rhombohedral Th2SeI2 (#166) was studied in DFT (r2SCAN), where its ratio of the second-greatest to the greatest of the three principal plasma energies equals 1, its share of sunlight that a flat surface absorbs equals 55 %, its transmittance of daylight through a film 10 nm thick equals 46 %, its plasmonic quality −ε1/ε2 at 633 nm equals 0.00, its reflectance at 633 nm equals 33 % and its contrast of the reflectance between polarisations at 633 nm equals 6 points.
orthorhombic FeCo2B (#62) was studied in DFT (r2SCAN), where its ratio of the second-greatest to the greatest of the three principal plasma energies equals 0.99, its share of sunlight that a flat surface absorbs equals 38 %, its transmittance of daylight through a film 10 nm thick equals 18 %, its plasmonic quality −ε1/ε2 at 633 nm equals 0.11, its reflectance at 633 nm equals 61 % and its contrast of the reflectance between polarisations at 633 nm equals 1 points.
Nb2ON2F (C2/m) was studied in DFT (r2SCAN), where its ratio of the second-greatest to the greatest of the three principal plasma energies equals 0.23, its share of sunlight that a flat surface absorbs equals 70 %, its transmittance of daylight through a film 10 nm thick equals 77 %, its plasmonic quality −ε1/ε2 at 633 nm equals 0.00, its reflectance at 633 nm equals 24 % and its contrast of the reflectance between polarisations at 633 nm equals 14 points.
hexagonal LaNbSi3 (#194) was studied in DFT (r2SCAN), where its ratio of the second-greatest to the greatest of the three principal plasma energies equals 0.85, its share of sunlight that a flat surface absorbs equals 50 %, its transmittance of daylight through a film 10 nm thick equals 21 %, its plasmonic quality −ε1/ε2 at 633 nm equals 0.00, its reflectance at 633 nm equals 50 % and its contrast of the reflectance between polarisations at 633 nm equals 2 points.
trigonal Ti6Sn2N (#164) was studied in DFT (r2SCAN), where its ratio of the second-greatest to the greatest of the three principal plasma energies equals 0.60, its share of sunlight that a flat surface absorbs equals 46 %, its transmittance of daylight through a film 200 nm thick equals 0.00 %, its plasmonic quality −ε1/ε2 at 555 nm equals 0.00, its reflectance at 555 nm equals 46 % and its contrast of the reflectance between polarisations at 555 nm equals 10 points.